Computed values

When Hf6VSb2 (No. 189) is calculated with r2SCAN, the magnetisation is 0.062 T and the spin polarisation at Fermi level is 30 %.

When TcH6F12 (No. 148) is calculated with r²SCAN+rVV10 shifted to the HSE06 gap, the refractive index at long wavelengths is 1.56, the electronic permittivity is 2.44, the refractive index at 589 nm is 1.55, the birefringence at long wavelengths is 0.038, the birefringence at 589 nm is 0.030 and the onset of direct absorption at 1 per μm is 2.05 eV.